Calculations on Ag2Bi4O7 (space group Cc) with optB86b-vdW yield a conventional cell volume of 869.4 Å³ and a number of formula units Z of 4. With r²SCAN, we obtain for Rb4HI3 (space group Pm-3m) a cell volume V of 383.0 Å³ and a number of formula units Z of 1. Calculations on Pt3ZnNi2 (space group C2/m) with GGA-PBE yield a cell volume of 165.5 Å³ and a number of atoms in the cell of 12. With GGA-PBEsol, we obtain for Ge2SnO4 (space group C2/m) a unit cell volume of 194.6 Å³ and a number of atoms in the cell of 14. With GGA-PBEsol, we obtain for WPt7 (space group Fm-3m) a unit-cell volume (32 atoms) of 481.8 Å³ and a volume per atom of 15.06 Å³. Calculations on KB4O6 (space group P-3) with r²SCAN yield a volume of the conventional unit cell (Z = 2) of 261.6 Å³. Calculations on alpha-CsPbI3 with SCAN yield a unit cell volume of 253.2 Å³ and a number of atoms in the cell of 5. With MACE-MPA-0 (machine-learned potential), we obtain for ZrSiO4 (space group C2) a cell volume V of 568.0 Å³ and a number of atoms in the cell of 24.